Q: What does r2SCAN+D4 give for La₃YTe₆ (R-3c)?
A: The volume of the unit cell (hexagonal axes, Z = 6) is 2011 Å³.

Q: What does r2SCAN meta-GGA give for Li₄CaGd₂Al₂N₆ (C2/m)?
A: The unit cell volume is 351.9 Å³ and the number of formula units Z is 2.

Q: What does DFT-LDA give for MgMnTe₂ (P3m1) (remark: not the ground state)?
A: The conventional cell volume (Z = 1) is 124.7 Å³.

Task: estimate the DFT (PBE) result for CuAu-ordered In₀.₅Ga₀.₅Sb.
Answer: cell volume V 132.8 Å³ and number of atoms in the cell 4

Q: What does DFT (PBEsol) give for Zr₂RhGa (Pmmm)?
A: The cell volume (4 atoms) is 70.18 Å³ and the volume per atom is 17.55 Å³.

Task: estimate the DFT (PBE) result for Ni₃In₂Bi₂ (C2/m).
Answer: unit cell volume 278.0 Å³ and number of formula units Z 2

Q: What does PET-OMat-S (machine-learned potential) give for LaYO₃ (P-3m1)?
A: The unit cell volume is 151.9 Å³, the number of atoms in the cell is 10 and the volume per atom is 15.19 Å³.

Q: What does DFT (PBEsol) give for Cs₂Na₂SeIBr (I4mm)?
A: The unit cell volume is 621.3 Å³ and the number of atoms in the cell is 14.

Q: What does DFT-LDA give for Ti₂Rh₂AsP (P-4m2)?
A: The cell volume is 93.75 Å³ and the number of formula units Z is 1.

Task: estimate the r2SCAN meta-GGA result for MgZnPbCrO6 (R3).
Answer: volume of the conventional unit cell (hexagonal axes, Z = 3) 358.5 Å³ and volume per atom 11.95 Å³

Q: What does HSE06 hybrid DFT give for Sc10MnRu (P-1)?
A: The cell volume V (12 atoms) is 268.1 Å³ and the volume per atom is 22.35 Å³.

Task: estimate the r2SCAN meta-GGA result for Nb₂PSe₂ (P6₃/mmc).
Answer: volume of the unit cell (Z = 2) 198.4 Å³

Q: What does r2SCAN meta-GGA give for ZrMoP (P-62m)?
A: The unit cell volume is 143.6 Å³ and the number of atoms in the cell is 9.

Q: What does r2SCAN meta-GGA give for CoB (Cmcm)?
A: The unit cell volume is 60.96 Å³ and the number of formula units Z is 4.

Q: What does r2SCAN meta-GGA give for Au₅Ag₂ (C2/c)?
A: The volume of the conventional unit cell (Z = 4) is 489.8 Å³ and the volume per atom is 17.49 Å³.

Task: estimate the r2SCAN+rVV10 result for RbGd2AgS4 (Cmcm).
Answer: unit cell volume 792.0 Å³, number of formula units Z 4 and volume per atom 24.75 Å³

Q: What does r2SCAN meta-GGA give for CaYPt₄Si₄ (P4mm)?
A: The conventional cell volume is 172.7 Å³ and the number of formula units Z is 1.

Task: estimate the r2SCAN+rVV10 result for sulphotsumoite (Bi₃Te₂S).
Answer: unit cell volume (12 atoms) 388.2 Å³

Q: What does r2SCAN+U give for Ni₂HfO₅ (Pnnm)?
A: The volume of the unit cell (Z = 4) is 305.0 Å³.

Task: estimate the DFT-LDA result for BaLi₂Se₂ (I4/mmm).
Answer: cell volume V 217.8 Å³ and number of atoms in the cell 10

Q: What does r2SCAN meta-GGA give for Y₂AgIn₂ (P6₃/mmc)?
A: The unit cell volume is 261.9 Å³ and the number of atoms in the cell is 10.

Task: estimate the PET-MAD-S 1.6+D3(BJ) (machine-learned potential) result for CuAu-ordered GaP₀.₅As₀.₅.
Answer: unit-cell volume 84.63 Å³ and number of atoms in the cell 4

Q: What does r2SCAN+rVV10 give for Cu₂MgGeTe₄ (I-42m)?
A: The cell volume V (Z = 2) is 448.3 Å³.

Task: estimate the DFT (PBEsol) result for BaPt₂Si (Pmmn).
Answer: unit cell volume (Z = 2) 179.0 Å³